First-principles data

Task: estimate the DFT-r2SCAN result for CaNiIrGa2 [No. 119].
Answer: volume per atom 17.3 Å³/atom

Q: What does r2SCAN+U give for Ti3V2Sb(PO4)6 [R3]?
A: The volume per atom is 12.4 Å³/atom.